Simulation summary

With LDA+U, by the generalised Bloch theorem, we obtain for CoFeSc2GaO7 (space group P63mc, #186) a pitch length of the magnetic spiral calculated with the generalized Bloch theorem of 5 Å.